Simulation summary

compound; symmetry; system; functional; remark; formation enthalpy [eV per atom]
hexagonal K2HfTe2Cl; P63/mmc; -; r2SCAN+rVV10; -; -1.45
monoclinic W4Se5O3; Cm; -; LDA; doubtful: it includes the strain energy of another functional's geometry; -1.15
tetragonal VWRhIr; I-4m2; -; r2SCAN; -; -0.36
monoclinic Mo2InGaO6; Pm; -; rVV10; doubtful: it includes the strain energy of another functional's geometry; -1.63
hexagonal Hf3Nb2Ga3; P63/mcm; -; r2SCAN; -; -0.54
trigonal Sr2Pd3CuSi2; P3m1; -; r2SCAN; -; -0.64
hexagonal K3DySi2O7; P63/mcm; -; r2SCAN; -; -2.95
tetragonal Y7Co4InGe12; P4/m; -; r2SCAN; -; -0.68
triclinic KAlSeS; P1; -; PBEsol; -; -1.19
Sc5InAl4; P4/mmm; -; r2SCAN; -; -0.47
tetragonal TaMoC; P4/nmm; NSP calculation; r2SCAN; -; -0.47
orthorhombic NaIn(SeO3)2; Pnma; -; r2SCAN; -; -1.35